HSE06+SOC run on interface of aluminum arsenide with Cd0.5625Zn0.4375S, strained to Ge (110) finished: hole barrier from the first layer into the second = 1.14 eV, calculated first layer's gap = 1.97 eV, calculated second layer's gap = 2.50 eV
a dielectric-dependent hybrid+SOC run on interface of lanthanum aluminate with Sr0.5Ba0.5GeO3, strained to LaAlO3 (001) finished: hole barrier from the first layer into the second = 0.037 eV, calculated first layer's gap = 5.680 eV, calculated second layer's gap = 2.038 eV
HSE06+SOC run on Mg0.1875Zn0.8125O/ZnO on ZnO(10−10) (remark: this method failed a lab check: barrier for holes) finished: hole barrier from the first layer into the second = -0.141 eV
HSE06+SOC run on interface of GaSb0.6875P0.3125 with Zn0.5Cd0.125Mg0.375Se, strained to InP (110) finished: hole barrier from the first layer into the second = 1.786 eV, calculated first layer's gap = 0.833 eV, calculated second layer's gap = 2.422 eV
HSE06+SOC run on GaAs/In0.4375Al0.5Ga0.0625P on GaAs(001) finished: hole barrier from the first layer into the second = 0.774 eV, calculated first layer's gap = 1.304 eV, calculated second layer's gap = 2.164 eV
a dielectric-dependent hybrid+SOC run on KTa0.5Nb0.5O3/PbSnO3 on KTa0.5Nb0.5O3(001) finished: hole barrier from the first layer into the second = -0.483 eV, calculated first layer's gap = 3.288 eV, calculated second layer's gap = 3.181 eV
a dielectric-dependent hybrid+SOC run on interface of lanthanum aluminate with yttrium orthoaluminate, strained to LaAlO3 (001) finished: hole barrier from the first layer into the second = 0.252 eV, calculated first layer's gap = 5.680 eV, calculated second layer's gap = 7.878 eV
a dielectric-dependent hybrid+SOC run on BaTiO3/BiScO3 on BaTiO3(001) finished: hole barrier from the first layer into the second = -0.690 eV, calculated first layer's gap = 3.187 eV, calculated second layer's gap = 3.520 eV
a dielectric-dependent hybrid+SOC run on interface of sodium antimonate with YGa0.25Al0.75O3, strained to NaSbO3 (001) finished: hole barrier from the first layer into the second = -0.737 eV, calculated first layer's gap = 3.815 eV, calculated second layer's gap = 7.609 eV
a dielectric-dependent hybrid+SOC run on interface of strontium zirconate with PbHf0.75Zr0.25O3, strained to PbHf0.75Zr0.25O3 (001) finished: hole barrier from the first layer into the second = -1.272 eV, calculated first layer's gap = 5.923 eV, calculated second layer's gap = 3.499 eV
a dielectric-dependent hybrid+SOC run on β-Al0.25In0.5Ga1.25O3/β-Al0.25In0.25Ga1.5O3 on β-Al0.25In0.5Ga1.25O3(010) (remark: this method failed a lab check: barrier for holes) finished: hole barrier from the first layer into the second = 0.0766 eV
HSE06+SOC run on interface of In0.625Al0.375As0.4375P0.5625 with In0.3125Al0.6875As0.3125P0.6875, strained to GaAs (110) finished: hole barrier from the first layer into the second = 0.413 eV, calculated first layer's gap = 1.658 eV, calculated second layer's gap = 2.044 eV
a dielectric-dependent hybrid+SOC run on interface of β-In0.25Al0.75GaO3 with β-Ga0.75Al1.25O3, strained to β-In0.25Al0.75GaO3 (010) (remark: this method failed a lab check: barrier for holes) finished: hole barrier from the first layer into the second = 0.099 eV
a dielectric-dependent hybrid+SOC run on β-Al0.25Ga1.75O3/β-Al1.5In0.5O3 on β-Al0.25Ga1.75O3(−201) (remark: this method failed a lab check: barrier for holes) finished: hole barrier from the first layer into the second = 0.011 eV
HSE06+SOC run on interface of In0.1875Al0.5Ga0.3125N with gallium nitride, strained to In0.1875Al0.8125N (0001) (remark: this method failed a lab check: barrier for holes) finished: hole barrier from the first layer into the second = -0.130 eV
HSE06+SOC run on interface of MgSe0.6875S0.3125 with AlSb0.4375As0.5625, strained to InP (110) finished: hole barrier from the first layer into the second = -2.149 eV, calculated first layer's gap = 3.611 eV, calculated second layer's gap = 1.565 eV